Simulation summary

formula  symmetry  case  functional  result
triclinic C10H13Cl2NO4  P-1  -  r2SCAN+rVV10 shifted to the HSE06 gap  computed onset energy in excess of the band gap E_g 0.06 eV; E_onset (direct absorption, α = 10/μm) 3.32 eV; absorption coefficient at 589 nm from direct transitions 0.00 per μm; limiting efficiency of a 0.5-micrometre-thick solar cell based on the direct absorption spectrum 11.5 %
tetragonal KAgO  I4/mmm  N_O  r2SCAN with HSE06 band edges  photoluminescence linewidth at 300 K for recombination of a valence-band hole with the defect in charge state -1 0.35 eV
LaCuO2(01-12)/InGaSb2(001) [zincblende (100)] interface  -  -  r2SCAN+rVV10  work of separation W_sep 0.78 J/m2; minimum interfacial distance 1.93 Å; interface dipole Δ -1.70 eV
Li4Ni3Co3O12  P-1  -  r2SCAN+U  first-neighbor distance r(Co–O) 1.85 Å; first-neighbor distance r(Ni–O) 1.87 Å; first-neighbor distance r(Li–O) 2.01 Å